Sn3Ge4Si3 (space group Imm2) (+0.75% biaxial strain in the (001) plane) was studied in HSE06, where its volume equals 26 Å³/atom.
Ti4MoRu3 (space group P4/mmm) was studied in PET-OMat-S (machine-learned potential), where its volume equals 15 Å³/atom.